Computed values

According to harmonic phonons in HSE06 (as a correction to r²SCAN's, with PBEsol+U's Born charges), the magnesium iron chromium oxide MgFeCrO4 [Imma, no. 74] has a 1D u_rms (Mg, 298 K, HSE06) of 0.069 angstrom and an average vibrational frequency of Mg (HSE06) of 345 cm^-1.